Simulation summary

HSE06 hybrid DFT gives a missing Se atom in MgCu₂SiSe₂S₂ (Fmm2, no. 42) a transition level ε(0/2+) measured from the VBM of 0.25 eV and a transition level ε(0/2+) measured down from the CBM of 2.16 eV.
r2SCAN meta-GGA predicts that TbNi4Cd (F-43m) has an average Bader charge of Tb of 1.47 e, an average Bader charge of Ni of -0.39 e and an average Bader charge of Cd of 0.09 e.
r2SCAN with HSE06 band edges gives a missing Ba atom in Ba₆SrZrB₆O₁₈ (R3̄, no. 148) (remark: further charges may be stable) an emission linewidth at 300 K for electron capture by the -1 charge state of 0.78 eV.
r2SCAN meta-GGA gives Rb₃CoC₆N₆ (P2₁/c, no. 14) a calculated smallest valence-to-conduction band separation at the same k-point of 4.85 eV.
r2SCAN meta-GGA gives Pt₅HfAs (P4/mmm, no. 123) an average QTAIM atomic volume of Hf of 11.3 Å³, an average QTAIM atomic volume of Pt of 18.2 Å³ and an average QTAIM atomic volume of As of 13.6 Å³.
r2SCAN meta-GGA predicts that Zr2Rh5GaB2 (P4/mbm) has an unscreened free-carrier plasma energy ħω_p of 3.98 eV, a minimum unscreened plasma energy over polarizations of 1.90 eV, an energy of the lowest plasmon mode of 13.83 eV, a solar absorptance at zero transmittance of 46 %, a fraction of daylight transmitted by a 10-nm-thick film of 23 % and a width of the hyperbolic region of 0.00 eV.
DFT (PBEsol) gives Co2CuAl (P4/mmm) (remark: without LO-TO splitting) a highest Γ-point phonon frequency of 347 cm^-1.
r2SCAN+U predicts that GaFeF₅ (C2/m, no. 12) has a mean-field critical temperature of 7.3 K and a Weiss temperature of -10 K.
r2SCAN+rVV10 predicts that C₁₂H₈N₂O₄S₃ (P2₁2₁2, no. 18) has a carbon 2p occupation number per atom of 2.7, a normalized first moment of the occupied C 2p projected density of states about the VBM of -4.69 eV, a hydrogen 1s occupation number per atom of 0.7, a normalized first moment of the occupied H 1s projected density of states about the VBM of -5.59 eV, an oxygen 2p occupation number per atom of 4.4 and a normalized first moment of the occupied O 2p projected density of states about the VBM of -3.75 eV.
HSE06 with spin–orbit coupling predicts that GaSb/In₀.₂₅Al₀.₇₅As₀.₃₇₅Sb₀.₆₂₅, pseudomorphic on GaSb(110) has a conduction band step from GaSb to In₀.₂₅Al₀.₇₅As₀.₃₇₅Sb₀.₆₂₅ of 0.275 eV, a valence band step from In₀.₂₅Al₀.₇₅As₀.₃₇₅Sb₀.₆₂₅ to GaSb of 0.497 eV, a calculated band gap E_g of GaSb of 0.593 eV and a calculated band gap E_g of In₀.₂₅Al₀.₇₅As₀.₃₇₅Sb₀.₆₂₅ of 1.36 eV.
r2SCAN meta-GGA predicts that a neutral missing Ir atom in AgIr₂Ca₆ (Immm, no. 71) (4i site at (0, 0, 0.38), Ir-rich conditions) has a defect formation energy without geometry optimisation of 1.42 eV and a ΔM_tot of 0.0 Bohr magnetons.
PET-OMat-S (machine-learned potential) gives Ga₂Co₂Ca (I4/mmm, no. 139) a cell volume per atom of 16.9 Å³ per atom.